r2SCAN with HSE06 band edges predicts that an O_i center in scheelite-type dysprosium orthoniobate has a N_unpaired (q = +2) of 0.00, a N_unpaired (q = +1) of 1, a N_unpaired (q = 0) of 0.00 and a N_unpaired (q = -2) of 0.00.